We ran r²SCAN+rVV10 on Tl2TeCl4 (P4/mmm) and found that its magnetic moment is 0.00 μB/formula unit.
When Mn6AlGa2Si3 (Immm) is calculated with PBEsol (remark: another spin order may be lower), the magnetic moment is 11.75 μB/formula unit.